{"formula": "CsBr3", "sg": "Pnma", "xc": "PBEsol", "unit cell volume [Å³]": 615.7, "number of formula units Z": 4}
{"formula": "Pb4SSe2Te", "sg": "Fmmm", "xc": "r2SCAN", "unit cell volume [Å³]": 967.8, "number of formula units Z": 4, "volume per atom [Å³]": 30.24}
{"formula": "Mn3Sb", "sg": "I4/mmm", "xc": "r2SCAN", "volume of the conventional unit cell (8 atoms) [Å³]": 128.4}
{"formula": "Al3GaB2P6", "sg": "Cm", "xc": "PBE", "volume of the unit cell [Å³]": 419.5, "number of formula units Z": 2}
{"formula": "ZrTiS6", "sg": "Pm", "xc": "r²SCAN+D3(BJ)", "cell volume [Å³]": 157.2, "number of formula units Z": 1}
{"formula": "RbCu3SSe", "sg": "P3m1", "xc": "mBEEF", "cell volume V [Å³]": 163.6, "number of atoms in the cell": 6}
{"formula": "Ga3AlTe3S", "sg": "Cm", "xc": "PET-OMat-S+D3(BJ) (machine-learned potential)", "unit cell volume [Å³]": 440.5, "number of atoms in the cell": 16}
{"formula": "AuI", "sg": "P42/ncm", "xc": "B3LYP", "remark": "it relaxed far from the starting structure", "unit cell volume [Å³]": 649.2, "number of atoms in the cell": 8}
{"formula": "Ca3CuN2O", "sg": "P4/mmm", "xc": "r2SCAN", "unit cell volume (7 atoms) [Å³]": 104.0}
{"formula": "Ni6TiO8", "sg": "Cmcm", "xc": "HSE06", "conventional cell volume (Z = 4) [Å³]": 580.8}
{"formula": "As2GaN3", "sg": "P3m1", "xc": "HISS", "remark": "doubtful: it relaxed to a cell whose proportions differ from the given one's by over 8%", "unit-cell volume (6 atoms) [Å³]": 106.8}
{"formula": "ordered Mg0.25Cd0.75Te", "sg": "Amm2", "xc": "r2SCAN", "cell volume V [Å³]": 558.1, "number of atoms in the cell": 16}
{"formula": "Y5AsS4", "sg": "Immm", "xc": "r2SCAN", "cell volume [Å³]": 436.4, "number of formula units Z": 2}
{"formula": "CdCaF4", "sg": "I41/amd", "xc": "SevenNet-0 (machine-learned potential)", "volume of the conventional unit cell [Å³]": 333.6, "number of formula units Z": 4, "volume per atom [Å³]": 13.90}
{"formula": "LiBiO3", "sg": "R-3c", "xc": "PBEsol", "cell volume (hexagonal axes, 30 atoms) [Å³]": 359.8}
{"formula": "ordered Cd0.5Zn0.5S", "sg": "P3m1", "xc": "PBE", "cell volume (4 atoms) [Å³]": 93.12, "volume per atom [Å³]": 23.28}
{"formula": "Ag2MoI4O14", "sg": "C2/c", "xc": "r²SCAN+rVV10", "unit cell volume [Å³]": 1191, "number of formula units Z": 4, "volume per atom [Å³]": 14.18}
{"formula": "L12 InAg3", "xc": "r²SCAN+rVV10", "unit cell volume [Å³]": 71.96, "number of formula units Z": 1}
{"formula": "In4AuNiLa12", "sg": "P-62m", "xc": "HSE06", "volume of the unit cell [Å³]": 576.1, "number of atoms in the cell": 18}
{"formula": "WCa2O5", "sg": "P21/c", "xc": "HSE06", "unit-cell volume [Å³]": 399.4, "number of atoms in the cell": 32}
{"formula": "Pt3SnZrSe10", "sg": "P3m1", "xc": "rVV10", "volume of the unit cell [Å³]": 354.8, "number of atoms in the cell": 15}
{"formula": "Na2O", "sg": "Fd-3m", "xc": "LDA", "cell volume (24 atoms) [Å³]": 937.8}
{"formula": "MgTlF3 fluoroperovskite", "xc": "r2SCAN", "unit cell volume [Å³]": 67.95, "number of atoms in the cell": 5, "volume per atom [Å³]": 13.59}
{"formula": "Ga5InO3N4", "sg": "P63/mmc", "xc": "HSE06", "conventional cell volume (26 atoms) [Å³]": 298.5}
{"formula": "BiSnSbTe4", "sg": "P21/m", "xc": "rev-vdW-DF2", "cell volume V [Å³]": 468.0, "number of atoms in the cell": 14}
{"formula": "YNi2Pb", "sg": "P63/mmc", "xc": "r2SCAN", "unit cell volume (8 atoms) [Å³]": 145.2, "volume per atom [Å³]": 18.15}
{"formula": "BiAlRbH", "sg": "P3m1", "xc": "PBEsol", "cell volume (Z = 1) [Å³]": 109.8}
{"formula": "SnMgO2", "sg": "P4/nmm", "xc": "SevenNet-l3i5+D3(BJ) (machine-learned potential)", "unit-cell volume (8 atoms) [Å³]": 117.9}
{"formula": "Pd3B", "sg": "Pnma", "xc": "PBE", "unit-cell volume [Å³]": 207.5, "number of formula units Z": 4}
{"formula": "Ba8Sb3PI4", "sg": "R-3m", "xc": "r²SCAN+rVV10", "volume of the unit cell (hexagonal axes, Z = 3) [Å³]": 2109}
{"formula": "Al2YLaO6", "sg": "Pmn21", "xc": "r2SCAN", "conventional cell volume (Z = 2) [Å³]": 211.8}
{"formula": "TaCr3VN5", "sg": "Cm", "xc": "MACE-MPA-0 (machine-learned potential)", "volume of the conventional unit cell [Å³]": 178.5, "number of formula units Z": 2}